{"formula": "NaLaHf2O6", "sg": "Amm2", "xc": "vdW-DF-cx", "unit-cell volume [Å³]": 272.7, "number of atoms in the cell": 20}
{"formula": "CoAuAg2", "sg": "R3m", "xc": "DFT (PBEsol)", "unit cell volume (hexagonal axes) [Å³]": 184.1, "number of formula units Z": 3}
{"formula": "Ba2Sr2Sn3Si", "sg": "Imm2", "xc": "DFT (PBEsol)", "conventional cell volume [Å³]": 546.7, "number of formula units Z": 2}
{"formula": "NaBeAs", "sg": "P4/nmm", "xc": "DFT (PBEsol)", "unit-cell volume (Z = 2) [Å³]": 102.3, "volume per atom [Å³]": 17.06}
{"formula": "HfIrSn", "sg": "Pnma", "xc": "SevenNet-l3i5 (machine-learned potential)", "unit cell volume [Å³]": 238.0, "number of formula units Z": 4}
{"formula": "Ca2HfZrN4", "sg": "I-4m2", "xc": "DFT (r2SCAN)", "volume of the conventional unit cell [Å³]": 208.3, "number of formula units Z": 2}
{"formula": "3R-WS2", "sg": "R3m", "xc": "rVV10", "cell volume (hexagonal axes, 9 atoms) [Å³]": 167.1}
{"formula": "Ta2RhAl3", "sg": "P6_3/mmc", "xc": "r2SCAN+rVV10", "unit cell volume (Z = 2) [Å³]": 181.4}
{"formula": "LiFeF6", "sg": "P312", "xc": "DFT (PBEsol)", "unit cell volume [Å³]": 89.82, "number of atoms in the cell": 8, "volume per atom [Å³]": 11.23}
{"formula": "Hf5Ge3B", "sg": "P6_3/mcm", "xc": "DFT (PBEsol)", "cell volume V (Z = 2) [Å³]": 303.8}
{"formula": "Ni2NbSn", "sg": "Fm-3m", "xc": "DFT (PBE)", "conventional cell volume (Z = 4) [Å³]": 238.4, "volume per atom [Å³]": 14.90}
{"formula": "ScPb2SbO6", "sg": "P4/mmm", "xc": "DFT (r2SCAN)", "unit cell volume (10 atoms) [Å³]": 133.8, "volume per atom [Å³]": 13.38}
{"formula": "NiCu2", "sg": "Immm", "xc": "DFT (PBEsol)", "cell volume [Å³]": 66.15, "number of formula units Z": 2}
{"formula": "MgHfN2", "sg": "I-42d", "xc": "DFT (r2SCAN)", "unit cell volume (Z = 4) [Å³]": 224.4}
{"formula": "ScCuSe2", "sg": "R-3m", "xc": "DFT (PBEsol)", "unit-cell volume (hexagonal axes, 12 atoms) [Å³]": 292.2}
{"formula": "Ca4Bi2O", "sg": "I4/mmm", "xc": "DFT (r2SCAN)", "unit cell volume (Z = 2) [Å³]": 371.7}
{"formula": "K2Mn3S4", "sg": "Ibam", "xc": "r2SCAN+rVV10", "cell volume (Z = 4) [Å³]": 819.7}
{"formula": "Ta3SI7", "sg": "P3m1", "xc": "r2SCAN+D3", "unit cell volume (11 atoms) [Å³]": 336.7}
{"formula": "InGaAs2", "sg": "Cmmm", "xc": "DFT (r2SCAN)", "volume of the conventional unit cell [Å³]": 431.3, "number of formula units Z": 4}
{"formula": "GeGaAsTe", "sg": "P3m1", "xc": "r2SCAN+D3(BJ)", "unit-cell volume (Z = 1) [Å³]": 107.1, "volume per atom [Å³]": 26.77}
{"formula": "Cu3In3Ga2P2S6", "sg": "I-42m", "xc": "r2SCAN+rVV10", "unit-cell volume [Å³]": 1327, "number of atoms in the cell": 64}
{"formula": "Li27Mg6Mn5N22", "sg": "P1", "xc": "r2SCANh", "unit-cell volume (Z = 1) [Å³]": 597.0}
{"formula": "BiSbAsPO10", "sg": "P1", "xc": "DFT (PBEsol)", "unit cell volume (Z = 1) [Å³]": 196.5}
{"formula": "Cu2CdGeS4", "sg": "I-42m", "xc": "DFT (r2SCAN)", "cell volume V (16 atoms) [Å³]": 316.3}
{"formula": "La6MgInC2", "sg": "Fm-3m", "xc": "r2SCAN+rVV10", "cell volume V [Å³]": 1162, "number of atoms in the cell": 40}
{"formula": "BeB2P3", "sg": "Imm2", "xc": "DFT (r2SCAN)", "unit cell volume (Z = 2) [Å³]": 152.2, "volume per atom [Å³]": 12.68}
{"formula": "KTcCl6", "sg": "R-3m", "xc": "DFT (r2SCAN)", "unit cell volume (hexagonal axes, Z = 3) [Å³]": 622.8}
{"formula": "MoZrSeTe3", "sg": "P3m1", "xc": "rVV10", "volume of the conventional unit cell (12 atoms) [Å³]": 332.1, "volume per atom [Å³]": 27.68}
{"formula": "Hf5S2Se8", "sg": "P3m1", "xc": "PET-MAD-S 1.6+D3(BJ) (machine-learned potential)", "volume of the conventional unit cell (15 atoms) [Å³]": 367.6}
{"formula": "Nb5AlC2", "sg": "P-6m2", "xc": "PET-OMat-S (machine-learned potential)", "unit-cell volume (8 atoms) [Å³]": 121.5}
{"formula": "ScNbO4", "sg": "Cmmm", "xc": "DFT (PBE)", "unit cell volume [Å³]": 144.6, "number of formula units Z": 2}
{"formula": "NaTl-type LiZn", "xc": "PET-MAD-S 1.6 (machine-learned potential)", "cell volume (Z = 8) [Å³]": 227.9}